Within r²SCAN+rVV10, Bi4TeS5 in P21/m is found to have a total magnetic moment of 0.00 μB per formula unit. TiTaO4 in Cmm2 was studied in r2SCAN (remark: the magnetic order is undecided), where its net moment per formula unit equals 0.60 μB. LuZnGe in P63/mmc was studied in r2SCAN, where its total magnetic moment equals 0.00 μB/formula unit. Within GAM, Li2CdTi6C3 in Cm is found to have a total magnetic moment of 0.45 μB per formula unit. LiYAuTl in F-43m was studied in PBEsol, where its total magnetic moment equals 0.00 μB per formula unit. Within r²SCAN+rVV10, BaPd2Sb2 in I4/mmm is found to have a magnetic moment per formula unit of 0.00 μB. Within r2SCAN, ZrNbWN5 in Pnma is found to have a magnetic moment of 0.00 μB per formula unit. TlInSe2 in I4/mcm was studied in HSE06+D3, where its total spin moment per formula unit equals 0.00 μB.